Computed values

## Sc2GaAl3N6 (No. 8)
DFT (PBEsol) results
volume of the conventional unit cell (24 atoms): 228.8 Å³

## ZnCoAl4O8 (No. 216)
r2SCAN+U results
volume of the conventional unit cell: 529.8 Å³
number of atoms in the cell: 56